## Hg4SiO4 (I41/a, No. 88)
r2SCAN meta-GGA results
ΔE_f: -1.13 eV atom⁻¹

## In3N2P (P3m1, No. 156)
PET-OMAD-S (machine-learned potential) results
ΔE_f: 0.07 eV atom⁻¹